derived from AMSET without the carriers' screening of phonons (r²SCAN's bands fitted to HSE06's, with spin-orbit coupling), and from the phonons' Boltzmann equation (r²SCAN+rVV10) run on Zn2CdMgTe4 in I-42m finished: ZT_max (p-type, T = 900 K, κ_ph scaled from 300 K) = 0.579